| Crystal | Symmetry | Method | Remark | Result |
|---|---|---|---|---|
| FeB-type titanium monosilicide | - | PET-OMat-S (machine-learned potential) | - | volume of the unit cell 119.6 Å³; number of formula units Z 4; volume per atom 14.95 Å³ |
| InGa3Sb4 | R3m | DFT-LDA | - | volume of the unit cell (hexagonal axes) 703.0 Å³; number of formula units Z 3; volume per atom 29.29 Å³ |
| Al$_3$BP$_3$Sb | #156 | DFT (PBEsol) | - | volume of the unit cell (Z = 1) 159.5 Å³ |
| ZrFe3Si2 | C2/m | r2SCAN meta-GGA | - | volume of the unit cell (Z = 6) 493.6 Å³ |
| SnSi$_4$C$_5$ | #119 | PET-MAD-S 1.6 (machine-learned potential) | - | volume of the unit cell 227.6 Å³; number of formula units Z 2 |
| chalcopyrite-type zinc tin antimonide | - | PET-MAD-S 1.6 (machine-learned potential) | - | volume of the unit cell (Z = 4) 502.8 Å³; volume per atom 31.42 Å³ |
| HfCl4 | P2/c | SevenNet-0+D3(BJ) (machine-learned potential) | - | volume of the unit cell (10 atoms) 265.6 Å³ |
| YBiV$_2$O$_8$ | #119 | r2SCAN+rVV10 | - | volume of the unit cell 328.4 Å³; number of atoms in the cell 24 |
| BaPH | R3m | r2SCAN meta-GGA | - | volume of the unit cell (hexagonal axes, Z = 3) 224.0 Å³ |
| CoAsO$_3$ | #161 | MACE-MPA-0 (machine-learned potential) | doubtful: it relaxed to a cell whose proportions differ from the given one's by over 8% | volume of the unit cell (hexagonal axes) 414.2 Å³; number of atoms in the cell 30 |
| indium | #71 | DFT (PBEsol) | - | volume of the unit cell (2 atoms) 51.32 Å³; volume per atom 25.66 Å³ |
| SrZnC$_2$O$_6$ | #148 | r2SCAN+D3(BJ)-ATM | - | volume of the unit cell (hexagonal axes) 344.1 Å³; number of formula units Z 3 |
| SrRh$_2$Zn$_2$ | #139 | DFT (PBE) | - | volume of the unit cell (Z = 2) 195.4 Å³ |
| Li$_4$CdIn$_4$Se$_5$S$_4$ | #2 | r2SCAN+rVV10 | - | volume of the unit cell 882.7 Å³; number of formula units Z 2; volume per atom 24.52 Å³ |
| Ga$_2$BiSe$_4$ | #126 | SevenNet-l3i5 (machine-learned potential) | - | volume of the unit cell (28 atoms) 811.2 Å³ |
| BiGaSe$_2$Te | #160 | rev-vdW-DF2 | - | volume of the unit cell (hexagonal axes) 421.0 Å³; number of formula units Z 3 |
| NbPd$_4$Pt$_4$ | #139 | r2SCAN meta-GGA | - | volume of the unit cell 274.9 Å³; number of formula units Z 2 |
| BaSrAg$_5$Al$_5$ | #38 | r2SCAN meta-GGA | - | volume of the unit cell (Z = 2) 521.3 Å³ |
| ZnHgSe$_2$ | #156 | r2SCAN meta-GGA | - | volume of the unit cell 208.1 Å³; number of atoms in the cell 8; volume per atom 26.02 Å³ |
| Tl$_4$OBrF | #11 | r2SCAN+rVV10 | - | volume of the unit cell (Z = 2) 376.6 Å³ |
| ZnCd$_5$Te$_6$ | #157 | r2SCAN meta-GGA | - | volume of the unit cell (Z = 1) 408.8 Å³ |
| MgPtPdSn | #47 | DFT-LDA | - | volume of the unit cell 64.83 Å³; number of formula units Z 1 |
| TiCoBi | #216 | MACE-MPA-0 (machine-learned potential) | - | volume of the unit cell (12 atoms) 218.3 Å³ |
| NaCu$_2$NbS$_4$ | #40 | r2SCAN+rVV10 | - | volume of the unit cell (Z = 4) 722.6 Å³ |
| zinc oxide | - | SCAN | - | volume of the unit cell (4 atoms) 47.04 Å³ |
| BaCaF2Br2 | P4mm | r2SCAN meta-GGA | - | volume of the unit cell 134.8 Å³; number of atoms in the cell 6; volume per atom 22.47 Å³ |
| Ga$_5$AlSb$_5$As | #156 | HSE06 hybrid DFT | - | volume of the unit cell 334.6 Å³; number of formula units Z 1 |
| Sc2Ru4GaSn | P4/mmm | r2SCAN meta-GGA | - | volume of the unit cell 124.9 Å³; number of atoms in the cell 8 |
| β-manganese monoboride | - | SevenNet-0 (machine-learned potential) | - | volume of the unit cell 66.67 Å³; number of formula units Z 4 |
| ZrAuAl | #187 | r2SCAN+SOC | - | volume of the unit cell 111.7 Å³; number of atoms in the cell 6; volume per atom 18.61 Å³ |
| RaIrPtO$_6$ | #149 | DFT (PBEsol) | - | volume of the unit cell 139.7 Å³; number of formula units Z 1; volume per atom 15.52 Å³ |
| CsSn$_2$Br$_5$ | #140 | r2SCAN+rVV10 | - | volume of the unit cell 1081 Å³; number of atoms in the cell 32; volume per atom 33.78 Å³ |